First-principles data

a-GaGeAsTe (atomic ratio Ga:Ge:As:Te = 10:12:13:65)
functional: r2SCAN+rVV10
remark: a learned potential made the glass
material density: 5.384 g cm⁻³
modulus of elasticity in tension: 21.155 GPa
⟨CN⟩: 2.713
mean nearest-neighbour bond distance: 2.664 Å
energy of formation: -0.013 eV/atom